Computed values

[r2SCAN with spin–orbit coupling] Nb2FeRu5B2 (P4/mbm): E_MAE = 0.12 meV per magnetic atom